monoclinic In₂Ag₂GeS₆ (space group Cc) / r2SCAN / second-order elastic constant C46 -4.2 GPa
monoclinic BaN₆ (space group P2₁/m), O at the N position, Wyckoff position 2e at (0.78, 0.25, 0.58) / r2SCAN with HSE06 band edges (remark: further charges may be stable) / (+/0) level relative to the valence band maximum 1.94 eV / (+/0) level's depth below the conduction band minimum 3.15 eV / (0/-) level relative to the valence band maximum 2.77 eV / (0/-) level's depth below the conduction band minimum 2.32 eV